## Rb2Al2PbSn in P4mm, +6.75% shear strain between [110] and [001]
HSE06 hybrid DFT results
remark: doubtful
density of states within about 0.2 eV of the Fermi level: 0.112 states/eV per atom

## Zr₃S₂Te₄ in P3m1
BEEF-vdW results
density of states within about 0.2 eV of the Fermi level: 0.207 states/eV per atom

## Ta₄Nb₃W in P4/mmm
vdW-DF results
density of states within about 0.2 eV of the Fermi level: 1.265 states/eV per atom

## Ir₂InO₆(112̄0) in P3̄1m, 7.7 Å thick
r2SCAN meta-GGA results
remark: doubtful: the cells may differ in a second way, such as a distortion that only some of them made, so their differences needn't come from the stated change
density of states within about 0.2 eV of the Fermi level: 0.271 states/eV per atom
spin polarisation near the Fermi level: 28.40 %
largest spin moment on one atom: 0.547 μB

## Ba₂P in I4₁/amd
r2SCAN+SOC results
density of states within about 0.2 eV of the Fermi level: 0.675 states/eV per atom

## CsCl-type cobalt monosilicide in Pm3̄m, -1.5% isotropic strain within the (001) plane
rSCAN results
density of states within about 0.2 eV of the Fermi level: 0.465 states/eV per atom
mean Fermi velocity: 3.181 10⁵ m/s
spin polarisation near the Fermi level: -58.07 %
largest spin moment on one atom: 0.899 μB

## Ag₃Cu₄(100) in I4/mmm, 4.2 Å thick
r2SCAN meta-GGA results
density of states within about 0.2 eV of the Fermi level: 0.261 states/eV per atom

## YRu₂Cd₃ in P6/mmm, at 10 GPa
DFT-LDA results
density of states within about 0.2 eV of the Fermi level: 0.930 states/eV per atom

## PbGe₅ in Imm2
DFT (PBEsol) results
density of states within about 0.2 eV of the Fermi level: 0.093 states/eV per atom
shear modulus (Hill average): 33.40 GPa
Young's modulus (Hill average): 83.59 GPa
Poisson's ratio (Hill average): 0.252
longitudinal speed of sound in a polycrystal: 4.030 km/s
transverse speed of sound in a polycrystal: 2.322 km/s

## Sb₂B₃N₃P₂ in R3m
rev-vdW-DF2 results
density of states within about 0.2 eV of the Fermi level: 0.219 states/eV per atom

## HfSeTe in Pm, sheet, 1 layer
r2SCAN+rVV10+SOC results
density of states within about 0.2 eV of the Fermi level: 0.122 states/eV per atom

## TaRh₂ in Cmcm
HISS results
density of states within about 0.2 eV of the Fermi level: 0.386 states/eV per atom

## Sn₃Si₄C₃ in R3m, ε_biax = +3% in the (0001) plane, all other strains zero
mBEEF results
remark: doubtful
density of states within about 0.2 eV of the Fermi level: 0.068 states/eV per atom

## CuPdAgIn in Pmm2
DFT (PBEsol) results
density of states within about 0.2 eV of the Fermi level: 0.338 states/eV per atom

## Ag₄Si in Cmmm
r2SCAN+SOC results
density of states within about 0.2 eV of the Fermi level: 0.335 states/eV per atom

## CrV₂MoN₄ in P3̄m1, ε_biax = +2% in the (0001) plane, all other strains zero
SCAN+rVV10 results
density of states within about 0.2 eV of the Fermi level: 0.365 states/eV per atom
energy relative to the unstrained cell: 17.41 meV/atom
mean in-plane stress, positive in tension: 15.40 GPa

## SrPtAs in P6̄m2
r2SCAN meta-GGA results
density of states within about 0.2 eV of the Fermi level: 0.458 states/eV per atom
mean Fermi velocity: 6.348 10⁵ m/s
Drude plasma energy (mean over directions): 4.867 eV
Drude plasma energy (in the basal plane): 5.777 eV
Drude plasma energy (along c): 2.078 eV
resistivity times mean free path, ρλ (mean over directions): 15.22 10⁻¹⁶ Ω m²

## LaScPd₂ in P4/mmm
DFT (PBEsol) results
density of states within about 0.2 eV of the Fermi level: 0.932 states/eV per atom
mean Fermi velocity: 4.230 10⁵ m/s
Drude plasma energy (mean over directions): 5.233 eV
Drude plasma energy (in the basal plane): 5.574 eV
Drude plasma energy (along c): 4.475 eV
resistivity times mean free path, ρλ (mean over directions): 8.652 10⁻¹⁶ Ω m²

## MgTi₂Sn in P4/mmm
SCAN results
density of states within about 0.2 eV of the Fermi level: 0.902 states/eV per atom
mean Fermi velocity: 3.336 10⁵ m/s

## VNb₂CN₂ in I4/mmm
r2SCAN meta-GGA results
density of states within about 0.2 eV of the Fermi level: 0.497 states/eV per atom

## LuYMg₆ in P4/mmm
DFT-LDA results
remark: doubtful
density of states within about 0.2 eV of the Fermi level: 0.897 states/eV per atom

## In₄AlN₂Sb₃ in R3m
HSE06 hybrid DFT results
density of states within about 0.2 eV of the Fermi level: 0.142 states/eV per atom

## CaTi₂Ga₄ in I4/mmm
LDA (VWN) results
remark: doubtful: the average over energy may be far from the value at the Fermi level itself, and can even change the other way
density of states within about 0.2 eV of the Fermi level: 0.854 states/eV per atom

## Y2Au2Ga in Cmmm
DFT (PBEsol) results
density of states within about 0.2 eV of the Fermi level: 0.609 states/eV per atom
shear modulus (Hill average): 30.92 GPa
Young's modulus (Hill average): 82.60 GPa
Poisson's ratio (Hill average): 0.336
longitudinal speed of sound in a polycrystal: 3.558 km/s
transverse speed of sound in a polycrystal: 1.769 km/s